Simulation summary

Task: estimate the PBE result for AlSb (F-43m).
Answer: cell volume V (Z = 4) 240.9 Å³ and volume per atom 30.11 Å³

Task: estimate the PET-OMAD-S (machine-learned potential) result for scheelite-type ScVO4 (I41/a).
Answer: volume of the unit cell (Z = 4) 246.6 Å³